DFT results

1. KTlO2 (R-3m, No. 166): r2SCAN volume of the unit cell (hexagonal axes, Z = 3) 188.5 Å³
2. Ni2CuGa4 (I4/mmm, No. 139): r2SCAN+rVV10 cell volume V 187.9 Å³, number of atoms in the cell 14, volume per atom 13.42 Å³